| Crystal | Space group | Case | Functional | Remark | Result | expt. |
|---|---|---|---|---|---|---|
| Re4Si7 | Cm, No. 8 | - | DFT-LDA | - | volume 13 Å³/atom | - |
| PtPd4Ta2 | C2/m, No. 12 | - | DFT (r2SCAN) | - | electrons per atom (filled shells, Ta 5d) 3.8; band centre from the Fermi level (filled shells, Ta 5d) -3.28 eV; electrons per atom (filled shells, Pd 4d) 9.2; band centre from the Fermi level (filled shells, Pd 4d) -3.71 eV; electrons per atom (filled shells, Pt 5d) 8.9; band centre from the Fermi level (filled shells, Pt 5d) -4.08 eV | - |
| TaON (100) [P2_1/c] on a BiVO4 (010) [C2/c] substrate | - | - | r2SCAN+rVV10 | - | work of separation 1.90 J/m²; shortest distance across 2.13 Å; interface dipole 0.424 eV | - |
| B2 AlRu | - | - | r2SCAN-L | - | formation energy -0.7 eV/atom | formation enthalpy = -120 kJ/mol |
| (100) AlInN2 surface | Pmc2_1, No. 26 | - | DFT (r2SCAN) | - | surface energy 1.9 J/m2 | - |
| Ga2Rh3Ni3 | Pmmm, No. 47 | - | DFT (r2SCAN) | - | elastic constant (C11) 373 GPa; elastic constant (C12) 93.0 GPa; elastic constant (C13) 196 GPa; elastic constant (C22) 330 GPa; elastic constant (C23) 173 GPa; elastic constant (C33) 256 GPa | - |
| RhPt2Cu | R-3m | - | DFT (r2SCAN) | - | net magnetic moment 0.2 μB/atom | - |
| a-O-Hf-Si-N (18.2 at.% Hf, 18.2 at.% Si and 18.2 at.% N, balance O) | - | silicon-site gallium | hybrid DFT (HSE06) | this method failed its lab check in oxides; a learned potential made the glass | standard deviation over sites of the transition level above valence band (-1/-3) 0.21 eV | - |
| YAg2SbSe4 | P2/m | - | DFT (r2SCAN) | - | elastic constant (C44) 28.8 GPa; elastic constant (C55) 17.8 GPa; elastic constant (C66) 14.4 GPa; elastic constant (C15) -0.1 GPa; elastic constant (C25) 2.0 GPa; elastic constant (C35) -9.4 GPa | - |
| Sc3RhPd2Ga3 | P-62m | - | DFT (r2SCAN) | - | elastic constant (C11) 202 GPa; elastic constant (C12) 104 GPa; elastic constant (C13) 99.3 GPa; elastic constant (C33) 129 GPa; elastic constant (C44) 49.9 GPa | - |
| Pt3Mo/amorphous ZrO2 interface | - | - | r2SCAN with HSE06 band edges | a learned potential made the glass; doubtful | hole barrier 3.129 eV | - |
| (0001) Ti3Mg2O8 surface | R-3m, No. 166 | - | DFT (r2SCAN) | - | surface energy 0.7 J/m2 | - |
| RhY2La | Pnma, No. 62 | - | DFT (r2SCAN) | - | resistivity times mean free path along worst axis 40.6 ×10⁻¹⁶ Ω m²; spin polarisation of current 5 % | - |
| CaTl2O2 | R-3m, No. 166 | 300 K | r2SCAN+rVV10 | - | lattice thermal conductivity (a) 5.5 W/(m K); lattice thermal conductivity (b) 5.5 W/(m K); lattice thermal conductivity (c) 0.98 W/(m K) | - |
| La2Rh6SnB | R-3m | - | DFT (r2SCAN) | - | reflectance (450 nm) 49 %; reflectance (550 nm) 57 %; reflectance (633 nm) 63 %; reflectance (650 nm) 63 % | - |
| InRh4Mg2Ge | P4/mmm, No. 123 | - | DFT (r2SCAN) | - | formation energy -0.6 eV/atom | - |
| InAgCl4 | I-4, No. 82 | in the NaInCl4 lattice | GW (G0W0@HSE06) | - | theoretical smallest direct gap 5.117 eV | - |
| Ga2IrCa2 | C2/c, No. 15 | - | DFT (r2SCAN) | - | field gradient Vzz (Ca) -0.86 ×10²¹ V/m²; field gradient's asymmetry (Ca) 0.74; quadrupole coupling size (Ca) 0.850 MHz; highest NQR line (Ca) 0.172 MHz; field gradient Vzz (Ga) -10.9 ×10²¹ V/m²; field gradient's asymmetry (Ga) 0.59 | - |
| CoLa3 | Pnma, No. 62 | - | DFT (r2SCAN) | - | field gradient Vzz (Co) 10.8 ×10²¹ V/m²; quadrupole coupling size (Co) 109 MHz; highest NQR line (Co) 23.4 MHz | - |
| Tl2ICl | Amm2, No. 38 | (001)-plane biaxial strain: -0.5% | RS-DDH | - | theoretical smallest direct gap 2.600 eV | - |
| Al2Y3 | P4/mbm, No. 127 | - | DFT (r2SCAN) | - | mean Bader basin volume (Y) 21.2 Å³; mean Bader basin volume (Al) 35.3 Å³ | - |
| KMgH9C2O10 | P-1 | - | DFT (r2SCAN) | - | bulk modulus 37 GPa | - |
| ZrPS | Immm | - | DFT (r2SCAN) | - | states at the Fermi level 0.17 per eV per atom | - |
| diamond cubic Si | - | tellurium–sulfur defect pair (Te_Si–S_Si) | hybrid DFT (HSE06) | - | binding energy (positive if they attract) (Fermi level at the valence band's top) 0.60 eV; binding energy (positive if they attract) (Fermi level at mid-gap) 1.71 eV; binding energy (positive if they attract) (Fermi level at the conduction band's bottom) 1.94 eV; binding energy (positive if they attract) (between neutral defects) 1.94 eV | - |